Co3InSe4 (No. 5) was studied in DFT (r2SCAN), where its maximum altermagnetic splitting ΔE_max equals 0.18 eV, its avg. altermagnetic splitting ΔE_avg equals 0.030 eV and its altermagnetic (AM) stabilisation energy ΔE = min(E_non-AM) − min(EAM) equals 0.0 meV per magnetic atom.

SrMgMn3Te5 (No. 20) was studied in DFT (r2SCAN), where its maximum altermagnetic splitting ΔE_max equals 0.39 eV, its avg. altermagnetic splitting ΔE_avg equals 0.071 eV and its altermagnetic (AM) stabilisation energy ΔE = min(E_non-AM) − min(EAM) equals 4.7 meV per magnetic atom.

PbFe2O4 (No. 40) was studied in r2SCAN+U, where its maximum altermagnetic splitting ΔE_max equals 0.15 eV, its avg. altermagnetic splitting ΔE_avg equals 0.025 eV and its altermagnetic (AM) stabilisation energy ΔE = min(E_non-AM) − min(EAM) equals 82.8 meV per magnetic atom.

CuFeO(AsO4) (No. 15) was studied in DFT (r2SCAN), where its maximum altermagnetic splitting ΔE_max equals 0.31 eV, its avg. altermagnetic splitting ΔE_avg equals 0.077 eV and its altermagnetic (AM) stabilisation energy ΔE = min(E_non-AM) − min(EAM) equals 13.5 meV per magnetic atom.

Within DFT (r2SCAN), CrH3 (No. 167) is found to have a maximum altermagnetic splitting ΔE_max of 0.16 eV and an altermagnetic (AM) stabilisation energy ΔE = min(E_non-AM) − min(EAM) of 71.8 meV per magnetic atom.

Within r2SCAN+rVV10, Co2(PO4)F (I41/amd) is found to have a maximum altermagnetic splitting ΔE_max of 0.58 eV, an avg. altermagnetic splitting ΔE_avg of 0.105 eV and an altermagnetic (AM) stabilisation energy ΔE = min(E_non-AM) − min(EAM) of 5.4 meV per magnetic atom.

Within r2SCAN+rVV10, epsilon-FeO(OH) is found to have a maximum altermagnetic splitting ΔE_max of 0.49 eV, an avg. altermagnetic splitting ΔE_avg of 0.112 eV and an altermagnetic (AM) stabilisation energy ΔE = min(E_non-AM) − min(EAM) of 53.0 meV per magnetic atom.

CdMn2O4 (I41/amd) was studied in r2SCAN+rVV10, where its maximum altermagnetic splitting ΔE_max equals 0.36 eV and its avg. altermagnetic splitting ΔE_avg equals 0.068 eV.